monoclinic ordered Sr0.5Ca1.5Au (C2/m)
functional: DFT-r2SCAN
principal component of the electric field gradient at the strontium site: 3.77 ×10²¹ V/m²
EFG asymmetry parameter η at the Sr site: 0.60
magnitude of CQ(Sr): 27.8 MHz
highest pure quadrupole resonance frequency of strontium: 4.49 MHz

K4CuAuSb2 (C2/m)
functional: r2SCAN+SOC
spin splitting ΔEVB: 0.00 meV
valence-band spin-splitting constant: 0.00 eV Å
spin-splitting energy ΔE (CB): 0.00 meV
linear spin-splitting coefficient of the conduction band: 0.00 eV Å

tetragonal Ti5FeRu4 (P4/mmm)
functional: DFT-r2SCAN
magnetization M: 0.00 μB per atom

rhombohedral MgCN2 (R-3m)
functional: DFT-r2SCAN
shear modulus G: 30.7 GPa
modulus of elasticity: 83.9 GPa
Poisson's ratio (μ): 0.37
ρ: 2.46 g/cm3
modulus of hydrostatic compression: 96.3 GPa
universal anisotropy index A^U: 17

ilmenite-type CuVO3 (R-3)
functional: DFT-r2SCAN
average phonon frequency of the Cu atoms: 141 cm⁻¹
average phonon frequency of the V atoms: 327 cm⁻¹
average phonon frequency of the O atoms: 432 cm⁻¹

ternary skutterudite Ge3Ir2S3 (R-3), (0001) surface
functional: DFT-r2SCAN
surface IP: 5.74 eV

tetragonal CrNi9Ga2 (P4/mmm)
functional: DFT-r2SCAN
remark: metallic, and in good metals electrons carry most of the heat
bulk modulus divided by modulus of rigidity: 2.13
compressional wave velocity: 6.03 km s⁻¹
transverse wave speed cT: 3.24 km s⁻¹
average sound velocity: 3.62 km s⁻¹
θD: 485 K
theoretical minimum κL: 1.4 W m-1 K-1

orthorhombic Bi2O2(SeO4) (Ccce), substitutional fluorine impurity at the oxygen site (F_{O}), site 8h at 0.25 0 0.01
functional: r2SCAN with HSE06 band edges
(+1/-1) charge transition level above the VBM: 2.42 eV
(+1/-1) charge transition level below the CBM: 1.11 eV